DFT results

Sn<sub>3</sub>Th<sub>2</sub>Y<sub>3</sub>(10-10) in P6<sub>3</sub>/mcm
functional: r²SCAN
surface energy σ: 1.09 J/m^2

MnMoBO4 in Pnma
functional: r2SCAN+U
magnetic moment: 0.00 μB per atom

Nb5Sb2Te2 in C2/m
functional: r2SCAN+rVV10
bulk elastic modulus: 103 GPa

PuH2Cl6 in C2/c
functional: r2SCAN+rVV10
V<sub>zz</sub>(H): 2.45 ×10²¹ V/m²
η of the EFG at H: 0.00
magnitude of e²qQ/h at the H site: 0.169 MHz
maximum hydrogen nuclear quadrupole resonance (NQR) frequency: 0.127 MHz

AlIr<sub>2</sub>HfLa in I-4m2
functional: r²SCAN
worst-axis resistivity scaling figure of merit ρ<sub>0</sub> × λ: 24.8 ×10⁻¹⁶ Ω m²

Ba<sub>2</sub>GeTe<sub>2</sub>Se<sub>2</sub> in P2<sub>1</sub>/m
functional: r2SCAN+rVV10
DOS-weighted average of E − E<sub>VBM</sub> over occupied Te 5s states: -10.30 eV
per-atom electron population of the occupied Te(5p) states: 4.8
DOS-weighted average of E − E<sub>VBM</sub> over occupied Te 5p states: -1.63 eV
per-atom electron population of the occupied Se(4p) states: 4.9
DOS-weighted average of E − E<sub>VBM</sub> over occupied Se 4p states: -2.25 eV

NiPdV2O8 in P-3m1, at 300 K
functional: r2SCAN+U
upper cut-off frequency enclosing 50% of the integrated spectral thermal conductivity κ(ω) for 100 nm grains: 96 cm-1
upper cut-off frequency enclosing 90% of the integrated spectral thermal conductivity κ(ω) for 100 nm grains: 291 cm-1

PuPb<sub>2</sub>CaO<sub>6</sub> in P2<sub>1</sub>/c
functional: r²SCAN
local magnetic moment on Pu: 1.92 Bohr magnetons

Zr4RhGa in I422
functional: r²SCAN
atomic volume: 19.9 Å³ per atom

Al<sub>5</sub>Co<sub>6</sub>Hf in Cmmm
functional: r²SCAN
elastic tensor component C<sub>11</sub>: 337 GPa
elastic tensor component C<sub>12</sub>: 57.5 GPa
elastic tensor component C<sub>13</sub>: 107 GPa
elastic tensor component C<sub>22</sub>: 340 GPa
elastic tensor component C<sub>23</sub>: 104 GPa
elastic tensor component C<sub>33</sub>: 334 GPa

PdRu<sub>2</sub>Hf<sub>3</sub> in P4/mmm
functional: r²SCAN
atomic volume: 17.3 Å³ per atom

BaTiO<sub>3</sub>/K<sub>0.5</sub>Ag<sub>0.5</sub>SbO<sub>3</sub> heterojunction (substrate: SrTiO<sub>3</sub>(001))
functional: a dielectric-dependent hybrid + SOC
remark: this method failed a lab check: barrier for electrons
conduction-band edge of K<sub>0.5</sub>Ag<sub>0.5</sub>SbO<sub>3</sub> above that of BaTiO<sub>3</sub>: -1.934 eV